{"compound": "Rh2AlSi2", "space_group": "P-3m1", "method": "r2SCAN meta-GGA", "computed band gap [eV]": 0.0}